Calculated properties

compound, symmetry, functional, electronic heat capacity coefficient γ [mJ/(mol K²)]
HfZr5FeAs2, Amm2, PBEsol+DMFT, 21.951